Calculated properties

Within r2SCAN+rVV10, monoclinic Al₂SeS₂ (C2/m, #12) is found to have a stiffness coefficient c11 of 27.8 GPa, a stiffness coefficient c12 of 15.7 GPa, a stiffness coefficient c13 of 2.4 GPa, a stiffness coefficient c22 of 156 GPa, a stiffness coefficient c23 of 27.5 GPa and a stiffness coefficient c33 of 134 GPa. Sr3InO (C2/c) was studied in r2SCAN+rVV10, where its stiffness coefficient c46 equals 4.4 GPa. Within r2SCAN, monoclinic Pd₅As (palladium arsenide) (C2/m, #12) is found to have a stiffness coefficient c46 of 11.9 GPa. Within r2SCAN+rVV10, monoclinic Bi₂Se₃ (bismuth selenide) (P2₁/m, #11) is found to have a stiffness coefficient c44 of 25.4 GPa, a stiffness coefficient c55 of 14.9 GPa, a stiffness coefficient c66 of 11.7 GPa, a stiffness coefficient c15 of 6.3 GPa, a stiffness coefficient c25 of -1.0 GPa and a stiffness coefficient c35 of 8.7 GPa.